[PBEsol] GaLiK2P2 in Ibam, #72: volume of the unit cell (24 atoms) = 543.9 Å³, volume per atom = 22.66 Å³
[PBE] HfFeSi in Pnma: volume of the unit cell (Z = 4) = 174.5 Å³